When rhombohedral CdZr₄(PO₄)₆ (space group R3̄, No. 148) (300 K) is calculated with r²SCAN, the lattice thermal conductivity including grain-boundary scattering (100 nm grains) is 1.2 W/m·K, the phononic thermal diffusivity is 0.72 mm²/s and the volumetric heat capacity at constant volume is 1.88 MJ/(m³ K).